Computed values

Compound; Space group; Functional; Result
hcp Co; P6₃/mmc; EAM (force field); "unit cell volume (2 atoms) 22.27 Å³; volume per atom 11.13 Å³"
Ba₃SiS₄O; R3m; r2SCAN+D3(BJ)-ATM; "unit-cell volume (hexagonal axes) 746.7 Å³; number of formula units Z 3; volume per atom 27.66 Å³"
Rb₂Mg₃H₈; R-3m; r2SCAN meta-GGA; "unit cell volume (hexagonal axes) 611.1 Å³; number of atoms in the cell 39"
Na3CrCl6; P-31c; r2SCAN meta-GGA; volume of the unit cell (20 atoms) 481.8 Å³
NiPdPt₄Ge₃; Pm; SevenNet-l3i5 (machine-learned potential); unit cell volume (9 atoms) 138.6 Å³
Rb₂ScTlCl₆; Fm-3m; GGA-PBEsol; volume of the unit cell (40 atoms) 1288 Å³
LuAl₃C₃; P6₃/mmc; r2SCAN meta-GGA; conventional cell volume (Z = 2) 169.4 Å³
HfS; P6₃/mmc; GGA-PBEsol; "cell volume 65.92 Å³; number of formula units Z 2; volume per atom 16.48 Å³"
La3Cu3As4; I-43d; r2SCAN meta-GGA; "conventional cell volume (Z = 4) 844.0 Å³; volume per atom 21.10 Å³"
MgPtIn; P-62m; r2SCAN meta-GGA; "volume of the unit cell 168.6 Å³; number of formula units Z 3"
TiNbFe₃Al; P6₃mc; r2SCAN meta-GGA; "unit cell volume (12 atoms) 163.7 Å³; volume per atom 13.64 Å³"
ZrTiGeSi₃; C2; DFT-LDA; "cell volume V 181.8 Å³; number of atoms in the cell 12"
NaAg₃O₄; C2/m; r2SCAN meta-GGA; unit-cell volume (16 atoms) 216.3 Å³
Ba₄HgCdSn₂; R-3m; r2SCAN+rVV10; "volume of the conventional unit cell (hexagonal axes) 885.0 Å³; number of formula units Z 3; volume per atom 36.88 Å³"
chalcopyrite ZnSnP2; I-42d; OFR2; volume of the unit cell (16 atoms) 357.4 Å³
W₂Al₂S₅O₃; P1; BEEF-vdW; unit-cell volume (Z = 1) 194.4 Å³
Co₄Ni₃Pd; P2/m; MACE-MPA-0 (machine-learned potential); "cell volume 92.95 Å³; number of formula units Z 1; volume per atom 11.62 Å³"
diamond (C); -; revTPSS; conventional cell volume (8 atoms) 45.16 Å³
Rh₃Co₄Ni; Pm; GGA-PBEsol; cell volume V (8 atoms) 94.49 Å³
YSH; P-6m2; GGA-PBEsol; "unit cell volume 43.69 Å³; number of atoms in the cell 3; volume per atom 14.56 Å³"
CsAs; Cmcm; GGA-PBEsol; volume of the conventional unit cell (Z = 4) 299.3 Å³
Rh₄PtAl₅; P4/mmm; r2SCAN meta-GGA; "cell volume 134.5 Å³; number of formula units Z 1"
Mg₃BeGe₄P₈; C2; MACE-MPA-0 (machine-learned potential); "volume of the conventional unit cell 680.9 Å³; number of atoms in the cell 32"
Zn2Ru5Se10S2; Pmn21; r2SCAN meta-GGA; conventional cell volume (Z = 4) 1411 Å³